Compound  Symmetry  System  Theory  Result
ordered In$_{0.25}$Al$_{0.75}$P  P$\bar{4}$3m  -  r²SCAN  Fröhlich-model mass m* of valence-band holes 0.83 m_0; Fröhlich-model mass m* of conduction electrons 0.49 m_0
MgAgAs  Pnma  -  r²SCAN  ρ 6.06 g/cm³; energy above the lowest-energy combination of other phases 97 meV/atom; atomization energy per atom 2.83 eV/atom; D(E$_{F}$) 0.01 per eV per atom
CsCo$_{2}$P$_{2}$  I4/mmm  +1.6% uniaxial strain along [001], other dimensions held  LDA  DOS near E$_{F}$ (about ±0.2 eV) 0.526 states/eV per atom
K$_{3}$TlCo$_{2}$F$_{9}$  P$\bar{3}$m1  -  r²SCAN+U  density of states effective mass for electrons 0.90 m_0; electron effective density of states (Nc) at 300 K 2.1e+19 cm^-3; gap to the next-higher conduction band in the same spin channel 3.14 eV; effective mass of holes 11 m_0; m*$_{DOS}$,h 11 m_0; effective valence band density of states (300 K) 9.6e+20 cm^-3